According to MACE-MPA-0 (machine-learned potential), Na$_{2}$ZrSe$_{3}$ (#2) has a cell volume of 300.3 Å³, a number of atoms in the cell of 12 and a volume per atom of 25.03 Å³. At the RPBE+D3 level, MgZn$_{2}$O$_{3}$ (#119) shows a cell volume V of 149.0 Å³ and a number of atoms in the cell of 12.